Computed values

Crystal; Symmetry; Theory; Calculated minimum vertical band gap [eV]; experiment
zinc gallium telluride; No. 111; r²SCAN; 1.058; ZnGa2Te4 (defect chalcopyrite, I-4): band gap 1.35 eV (298 K, structure assignment uncertain)